DFT results

[DFT-r2SCAN] RhBaSbF (P4/nmm): d(log moment)/d(log volume) = 3.40, K = 59.3 GPa
[r²SCAN+rVV10] HgMgTl2Cl6 (P21/c): mean Tl Bader volume = 30.2 Å3, mean Mg Bader volume = 5.5 Å3, mean Hg Bader volume = 19.0 Å3, mean Cl Bader volume = 28.7 Å3
[DFT-r2SCAN] In3Ti12Sb (Pmmm): enthalpy of formation = -0.2 eV/atom
[DFT-r2SCAN] SnCuSm3S7 (P63) (remark: signs depend on the cell's orientation): ionic part of the EO coefficient r33 = 1.33 pm/V, ionic part of the EO coefficient r13 = -0.90 pm/V, ionic part of the EO coefficient r51 = -0.83 pm/V, ionic part of the EO coefficient r41 = -0.08 pm/V
[DFT-r2SCAN] Ag2Ba6P (P21/c): enthalpy of formation = -0.4 eV/atom
[DFT-r2SCAN] GaAs, complex formed by Be replacing Ga and Zn replacing Ga: relative energy of the most stable configuration found at 5.67 Å separation (q = -2, closest pair set to zero) = -0.08 eV
[DFT-r2SCAN] Sn3PdCa3 (C2/m): shear modulus = 29.2 GPa, Young's modulus of elasticity = 73.8 GPa, Poisson ratio (ν) = 0.26, density = 5.11 g/cm^3, K = 51.9 GPa, universal elastic anisotropy index = 0.17
[DFT-PBEsol] LuInV2O8 (I-4): atomic volume = 11 A^3/atom